Formula & Symmetry & Theory & E_above_hull [meV atom⁻¹] & Cohesive energy [eV/atom] & Mass per unit volume [g cm⁻³] \\
\hline
C$_{15}$H$_8$N$_2$OS & P2$_1$ & r²SCAN+rVV10 & 273 & 5.52 & 1.50 \\